Computed values

1. hexagonal KAs₄O₆I (space group #191), free carriers (electrons): HSE06+SOC Seebeck coefficient at 900 K (doping 1e+18 per cm³) -678 μV/K, Seebeck coefficient at 900 K (doping 1e+19 per cm³) -480 μV/K, Seebeck coefficient at 900 K (doping 1e+20 per cm³) -288 μV/K, Seebeck coefficient at 900 K (doping 1e+21 per cm³) -123 μV/K
2. monoclinic PSeS₃ (space group #14): r2SCAN+rVV10 electrons per atom (filled shells, P 3p) 2.9, electrons per atom (filled shells, Se 4p) 3.9, band centre from the valence band top (filled shells, Se 4p) -3.37 eV, electrons per atom (filled shells, S 3p) 4.4, band centre from the valence band top (filled shells, S 3p) -2.92 eV
3. hexagonal TiRhIr (space group #194): r2SCAN field gradient Vzz (Ti) 2.94 ×10²¹ V/m², field gradient's asymmetry (Ti) 0.00, quadrupole coupling size (Ti) 17.5 MHz, highest NQR line (Ti) 3.76 MHz, field gradient Vzz (Rh) 12.4 ×10²¹ V/m², field gradient's asymmetry (Rh) 0.00
4. V3Cr8Al (space group P3m1): r2SCAN unscreened plasma energy of free electrons 2.76 eV, least unscreened plasma energy over polarisations 1.95 eV, lowest plasmon 21.31 eV, sunlight absorbed by an opaque piece 36 %, daylight through a 10 nm film 10 %, width of hyperbolic range 0.00 eV
5. rhombohedral K₂Hg(SeO₃)₂ (space group #166): r2SCAN shifted to the HSE06 gap refractive index at long wavelengths 1.83, electronic permittivity 3.34, refractive index at 589 nm 1.86, birefringence at long wavelengths 0.134, birefringence at 589 nm 0.146, Abbe number 31
6. rhombohedral RhPt₂Ag (space group #166): r2SCAN interband ε2 (3 eV) 12, interband ε2 (5 eV) 4.7
7. Fe5NiIr5Ga (space group P1): PBEsol (remark: not the ground state) formation energy -0.06 eV/atom
8. monoclinic MgAl₂SiN₄ (space group #7): r2SCAN density 3.22 g/cm³, energy above competing phases 27 meV/atom, cohesive energy 5.57 eV/atom